{"compound": "ScGaAl6", "space_group": "Cmmm", "method": "r2SCAN", "unscreened plasma energy of the conduction electrons [eV]": 6.99, "minimum Drude plasma frequency over polarization directions [eV]": 6.60, "lowest plasmon energy ħω_pl [eV]": 15.24, "localized surface plasmon resonance quality factor −ε1/ε2 at 633 nm": 0.52, "solar absorptance at zero transmittance [%]": 24, "light transmittance τv of a 10 nm layer [%]": 8}
{"compound": "rutile vanadium(IV) oxide", "space_group": "P4₂/mnm", "method": "r2SCAN+D3(BJ)", "density of states within about 0.4 eV of the Fermi energy [states/eV per atom]": 0.459, "spin polarization near the Fermi level [%]": 99.53, "largest on-site spin moment [Bohr magnetons]": 0.955}
{"compound": "barium magnesium manganese selenide BaMg₂MnSe₄", "space_group": "Cmcm", "method": "r2SCAN+rVV10", "magnitude of e²qQ/h at the Mg site [MHz]": 2.08, "maximum magnesium nuclear quadrupole resonance (NQR) frequency [MHz]": 0.615, "EFG Vzz (Mn) [×10²¹ V/m²]": 0.176, "η of the EFG at Mn": 0.60, "magnitude of e²qQ/h at the Mn site [MHz]": 1.41, "maximum manganese nuclear quadrupole resonance (NQR) frequency [MHz]": 0.397}
{"compound": "tungsten manganese boride WMnB", "space_group": "Fmmm", "method": "r2SCAN", "total magnetic moment per atom [μB/atom]": 0.00}